Computed values

r2SCAN with spin–orbit coupling run on TiSn7O16 in Immm, No. 71, electrons finished: (S²σ/τ)_max at T = 300 K = 2.5 ×10¹⁰ W/(m K² s), (S²σ/τ)_max at T = 600 K = 6.7 ×10¹⁰ W/(m K² s), (S²σ/τ)_max at T = 900 K = 12 ×10¹⁰ W/(m K² s)
r2SCAN with spin–orbit coupling run on As2Te2S in P-1, holes (remark: The undoped crystal's own electrons and holes change the coefficient by 10 μV/K or more up to 10¹⁹ per cm³ at 600 K and up to 10²⁰ at 900 K, and the second set's often at heavier doping and lower temperature too. Those values, of which some even have their sign reversed, hang on the gap, and on giving electrons and holes the same relaxation time. r2SCAN usually makes a gap too narrow. HSE06 gives these bands a gap of 0.74 eV) finished: (S²σ/τ)_max at T = 300 K = 6.2 ×10¹⁰ W/(m K² s), (S²σ/τ)_max at T = 600 K = 14 ×10¹⁰ W/(m K² s), (S²σ/τ)_max at T = 900 K = 21 ×10¹⁰ W/(m K² s)
HSE06 with spin–orbit coupling run on CuGa3As2Se2 in P-4m2, No. 115, holes finished: (PF/τ)_max (300 K, abs(S) ≥ 100 μV/K) = 7.8 ×10¹⁰ W/(m K² s)
HSE06 with spin–orbit coupling run on Ag2Mg2TeO6 in C2/m, electrons finished: (S²σ/τ)_max at T = 300 K = 3.0 ×10¹⁰ W/(m K² s), (S²σ/τ)_max at T = 600 K = 8.4 ×10¹⁰ W/(m K² s), (S²σ/τ)_max at T = 900 K = 15 ×10¹⁰ W/(m K² s)
HSE06 with spin–orbit coupling run on half-Heusler ZrNiGe in F-43m, holes finished: (S²σ/τ)_max at T = 300 K = 17 ×10¹⁰ W/(m K² s), (S²σ/τ)_max at T = 600 K = 43 ×10¹⁰ W/(m K² s), (S²σ/τ)_max at T = 900 K = 73 ×10¹⁰ W/(m K² s)
HSE06 with spin–orbit coupling run on matlockite-type PbIF, holes finished: (PF/τ)_max (300 K, abs(S) ≥ 100 μV/K) = 12 ×10¹⁰ W/(m K² s)
HSE06 with spin–orbit coupling run on wurtz-stannite Cu2MgSiS4, holes finished: (S²σ/τ)_max at T = 300 K = 7.1 ×10¹⁰ W/(m K² s), (S²σ/τ)_max at T = 600 K = 26 ×10¹⁰ W/(m K² s), (S²σ/τ)_max at T = 900 K = 42 ×10¹⁰ W/(m K² s)
r2SCAN with spin–orbit coupling run on RbAu(SO4)2 in P-1, electrons (remark: The electrons are so heavy that they may hop rather than move in bands, which the calculation assumes) finished: (S²σ/τ)_max at T = 300 K = 4.6 ×10¹⁰ W/(m K² s), (S²σ/τ)_max at T = 600 K = 3.1 ×10¹⁰ W/(m K² s), (S²σ/τ)_max at T = 900 K = 2.2 ×10¹⁰ W/(m K² s)